| Formula | Space group | System | Theory | Result |
|---|---|---|---|---|
| Ti4SnSiN2 | P-6m2 | P(N) defect, site fraction 1/8 | r2SCAN+SOC | DOS near EF (about ±0.4 eV) 0.587 states/eV per atom |
| CsRbAg2Cd2Se4 | P-4m2 | 1/1 superlattice | MACE-MPA-0+D3(BJ) (machine-learned potential) | enthalpy of formation -0.69 eV/atom |